Calculated properties

- ordered SnS0.5Se0.5 (#26), ultrathin sheet, 2L: LDA energy of cleavage 0.5 J m-2
- KCu2S2 (P-3m1): r²SCAN volume 19 Å3/atom
- Zn2P2Se6 (#148): rev-vdW-DF2 calculated bandgap 1.1 eV
- ZrTiN2Cl2 (P2/m), sheet, 1 layer: PET-OMAD-S+D3(BJ) (machine-learned potential) energy of cleavage 0.5 J m-2
- Cu: WC average DOS within approximately ±0.4 eV of the Fermi level 0.329 states/eV per atom
- Fe3C, (100) surface slab, thickness ≈ 8 Å, Ru substituted for the outermost Fe: revPBE average DOS within approximately ±0.2 eV of the Fermi level 0.862 states/eV per atom, spin polarization ratio near the Fermi energy -15.20 %, max. atomic spin moment ms 2.957 Bohr magnetons
- GaAl4Sb5O20 (C2/m): r²SCAN mass density 5.94 g/cc, decomposition energy (negative if stable) 8 meV/atom, cohesive energy (E_coh) 5.09 eV/atom
- smithsonite (ZnCO3) (R-3c): PET-OMAD-S (machine-learned potential) C44 43.00 GPa, Hill-averaged Poisson ratio 0.301, longitudinal acoustic velocity (polycrystalline average) 6.765 km/s, polycrystalline shear wave velocity 3.607 km/s, Debye temperature from elastic constants 569.9 K
- ordered Ta0.2Nb0.8P (#187): PET-OMat-S (machine-learned potential) bulk modulus 187 GPa
- AlMoC2 (#187): PET-OMat-S (machine-learned potential) frequency of the lowest Γ-point optical mode (negative values denote imaginary frequencies) 206.2 cm⁻¹
- MnCrO3(OH) (#4): r²SCAN+U max. atomic moment 2.56 Bohr magnetons, magnetic polarization J 0.00 T, ferromagnetic stabilization energy relative to the lowest competing magnetic order -5.4 meV per magnetic atom
- spinel Co2TiO4 (Fd-3m): r²SCAN+U+rVV10 mass density 5.10 g/cc, decomposition energy (negative if stable) 32 meV/atom [experimental value: density = 5.1 g/cm³]
- Mg2STe (P3m1), neutral S vacancy, 36-atom cell, from the pure elements: r²SCAN ΔEf 4.8 eV
- Ca4SeO3 (#221): PET-OMAD-S (machine-learned potential) (remark: doubtful: the cell and its end members may not have kept one structure) alloy formation enthalpy from the Fm-3m parent compounds CaO and CaSe 383.7 meV/atom
- MgAgAs (F-43m): r²SCAN calculated bandgap 0.0 eV
- TaW2SnSe3S5 (P3m1), neutral Se vacancy (next to 3 W), 48-atom cell, from the pure elements: LDA (remark: doubtful: it includes the strain energy of another functional's geometry) ΔEf 3.4 eV
- TiIrO4 (#47): r²SCAN mass density 7.98 g/cc, decomposition energy (negative if stable) 39 meV/atom, cohesive energy (E_coh) 5.96 eV/atom, density of states at the Fermi level 0.17 per eV per atom
- Ti6PdSb2 (P-62m): PBEsol enthalpy of formation -0.5 eV/atom
- CoPt4Pd3Si8 (#6), uniaxially strained by +1.2% along [100]: LDA calculated bandgap 0.0 eV
- wurtzite GaN (P63mc), -2.25% biaxial strain in the (0001) plane, other dimensions held: AM05 calculated minimum direct band gap 2.205 eV [experimental value: unstrained GaN (wurtzite, P63mc): band gap = 3.39 eV (298 K)]
- BaMoS4 (#88): r²SCAN mass density 3.49 g/cc, decomposition energy (negative if stable) 137 meV/atom, cohesive energy (E_coh) 4.43 eV/atom
- monoclinic InSe (C2/m): r²SCAN+rVV10 effective mass of electrons 0.26 m_0 [experimental value: InSe (phase not stated): electron mass = 0.143 m_e]
- Cd2Zn2Se3Te (Cm), -3% biaxial strain in the (001) plane: HSE06@PBE calculated minimum direct band gap 0.982 eV
- Na2ThTi3O9 (#62): r²SCAN enthalpy of formation -3.3 eV/atom